Simulation summary

Formula; Symmetry; Functional; Result
Ba5Sb2O2; C2/m; DFT (r2SCAN); "cell volume V 616.5 Å³; number of formula units Z 2"
LaNi2GeP; I4mm; DFT (r2SCAN); "cell volume V (10 atoms) 163.4 Å³; volume per atom 16.34 Å³"
Ba3Sn5; Cmcm, orthorhombic; DFT (r2SCAN); "cell volume V 1139 Å³; number of formula units Z 4"
ordered MgSe0.5Te0.5; R3m, rhombohedral; DFT (r2SCAN); "cell volume V (hexagonal axes) 358.6 Å³; number of atoms in the cell 12; volume per atom 29.89 Å³"
AlGa3N4; Cm, monoclinic; GFN1-xTB (tight binding); "cell volume V 204.8 Å³; number of formula units Z 2"
Ba2AgCuBi2; P-6m2, hexagonal; hybrid DFT (HSE06); cell volume V (Z = 1) 194.9 Å³
Hf2SnPtS8; P2/m, monoclinic; PET-OMAD-S+D3(BJ) (machine-learned potential); "cell volume V (Z = 1) 235.8 Å³; volume per atom 19.65 Å³"
Fr3KCl4; Cmmm; r2SCAN+rVV10; cell volume V (Z = 2) 652.0 Å³
TmV31C31H; Cm, monoclinic; DFT (r2SCAN); "cell volume V 1158 Å³; number of atoms in the cell 128; volume per atom 9.050 Å³"
Hf3S5Te; P31m, trigonal; r2SCAN+D3(BJ); "cell volume V 219.7 Å³; number of atoms in the cell 9"
Ba2Al6BiSb; Amm2, orthorhombic; hybrid DFT (HSE06); cell volume V (Z = 2) 526.0 Å³
Mn3GeS4; Pm-3m, cubic; r2SCAN+rVV10; "cell volume V 140.1 Å³; number of formula units Z 1"
Ag16Zn8CoSn7Te8S24; Cm; r2SCAN+rVV10; "cell volume V 3082 Å³; number of formula units Z 2"
CsRb3Cl4; Pm-3m; DFT (PBEsol); "cell volume V (8 atoms) 294.4 Å³; volume per atom 36.79 Å³"
Mg3GeO4; Cm; DFT-LDA; "cell volume V 168.2 Å³; number of atoms in the cell 16; volume per atom 10.51 Å³"
SnCd4SeTe4; R3m; rev-vdW-DF2; cell volume V (hexagonal axes, Z = 3) 834.8 Å³